NbMo2 [Cmme] by r2SCAN+SOC -> unit cell volume 196.3 Å³, number of atoms in the cell 12, volume per atom 16.36 Å³
Hf2PdAs4 [P-4m2] by r2SCAN -> unit cell volume 130.1 Å³, number of atoms in the cell 7
V3Re [Fm-3m] by r2SCAN -> unit cell volume 216.0 Å³, number of atoms in the cell 16, volume per atom 13.50 Å³
Hf2CoSi2 [C2/m] by SevenNet-0 (machine-learned potential) -> unit cell volume (Z = 4) 312.0 Å³
CrSnO4 [P213] by CHGNet 0.3.0 (machine-learned potential) -> unit cell volume (Z = 4) 374.4 Å³
Bi2PbZrO6 [Pmm2] by PBEsol -> unit cell volume (Z = 1) 171.6 Å³
ZnHg3S4 [Amm2] by PET-MAD-S 1.6 (machine-learned potential) -> unit cell volume 389.4 Å³, number of formula units Z 2
K2Sn3I8 [C2/m] by r2SCAN+rVV10 -> unit cell volume (26 atoms) 1165 Å³
Zr4N [Cmmm] by HSE06 -> unit cell volume (Z = 2) 194.8 Å³
NaCaTlSn [F-43m] by r2SCAN -> unit cell volume (16 atoms) 442.9 Å³, volume per atom 27.68 Å³
WCo3In2 [P4/mmm] by SCAN+rVV10 -> unit cell volume (6 atoms) 82.92 Å³, volume per atom 13.82 Å³
SrRh6As4 [P-6m2] by LDA -> unit cell volume 167.2 Å³, number of formula units Z 1